Cd3B2Sn3C2 in P-6m2 by PET-OMAD-S (machine-learned potential) -> unit-cell volume 174.9 Å³, number of formula units Z 1, volume per atom 17.49 Å³
MgRuGa2 in Cmcm by DFT (r2SCAN) -> conventional cell volume (Z = 4) 258.4 Å³